Computed values

Calculations on AuTiF5 (C2) with DFT-r2SCAN yield an enthalpy of formation of -2.72 eV atom⁻¹.
Calculations on VAs2 (vanadium arsenide) (#12) with DFT-r2SCAN yield an enthalpy of formation of -0.43 eV atom⁻¹.
With DFT-r2SCAN, we obtain for BaNi2Si4 (I4/mmm) an enthalpy of formation of -0.31 eV atom⁻¹.
With DFT-r2SCAN, we obtain for LaI3 (lanthanum iodide) (#87) an enthalpy of formation of -1.75 eV atom⁻¹. In experiments on LaI3 (α), the formation enthalpy is -167.4 kcal/mol (298 K).
With DFT-r2SCAN, we obtain for Sc4MgAl8 intermetallic (#160) an enthalpy of formation of -0.35 eV atom⁻¹.
Calculations on Mn7B8 (Cm) with DFT-PBE yield an enthalpy of formation of -0.35 eV atom⁻¹.
With r2SCAN+rVV10, we obtain for As2O7Sn (#148) an enthalpy of formation of -1.48 eV atom⁻¹.
With DFT-r2SCAN, we obtain for Li4Au2InSn intermetallic (#160) an enthalpy of formation of -0.54 eV atom⁻¹.
Calculations on Ge2K2O5 (#215) with DFT-r2SCAN yield an enthalpy of formation of -1.83 eV atom⁻¹.
Calculations on ThCoGa intermetallic (#189) with DFT-r2SCAN yield an enthalpy of formation of -0.44 eV atom⁻¹.
Calculations on LaPdSi2P (I4mm) with DFT-r2SCAN yield an enthalpy of formation of -0.74 eV atom⁻¹.
With HSE06+D3, we obtain for ZnIn2Se4 (P63mc) an enthalpy of formation of -0.64 eV atom⁻¹.
Calculations on TlNdS2 (Fd-3m) with r2SCAN+rVV10 yield an enthalpy of formation of -1.66 eV atom⁻¹.
With DFT-r2SCAN, we obtain for Ca3CoFe8O16 (calcium cobalt iron oxide) (#160) an enthalpy of formation of -1.91 eV atom⁻¹.
With DFT-PBEsol, we obtain for CaPdSi3 (calcium palladium silicide) (#107) an enthalpy of formation of -0.60 eV atom⁻¹.
Calculations on Cu3AgBr4 (copper silver bromide) (#221) with r2SCAN+rVV10 (remark: doubtful: it includes the strain energy of another functional's geometry) yield an enthalpy of formation of -0.37 eV atom⁻¹.
Calculations on K2AgMgF6 (potassium silver magnesium fluoride) (#123) with DFT-r2SCAN yield an enthalpy of formation of -2.78 eV atom⁻¹.
Calculations on BCrO4Pb (#62) with DFT-r2SCAN yield an enthalpy of formation of -2.21 eV atom⁻¹.
Calculations on ClFIRb (#8) with r2SCAN+rVV10 yield an enthalpy of formation of -1.64 eV atom⁻¹.
Calculations on BrHPb (#129) with r2SCAN+rVV10 yield an enthalpy of formation of -0.38 eV atom⁻¹.
Calculations on CoHO2 (#166) with DFT-PBEsol yield an enthalpy of formation of -1.14 eV atom⁻¹.
With DFT-PBEsol, we obtain for C2O8Sb2Sr (#37) an enthalpy of formation of -1.75 eV atom⁻¹.
Calculations on Fr4CdP2 (francium cadmium phosphide) (#166) with r2SCAN+rVV10 yield an enthalpy of formation of -0.41 eV atom⁻¹.
With DFT-HSE06, we obtain for GeLi2O4Sr (#31) an enthalpy of formation of -2.29 eV atom⁻¹.